AlIn<sub>7</sub>As<sub>8</sub> in F-43m, No. 216, V<sub>Al</sub> migration, ion charge: 3, path: the easiest by r²SCAN+rVV10 on a learned potential's paths → activation energy for migration solely on the moving element's own sublattice 4.03 eV